When Cl4 Ta1 (space group C2/m, #12) is calculated with HSE, the computed minimum direct band gap is 2.20 eV.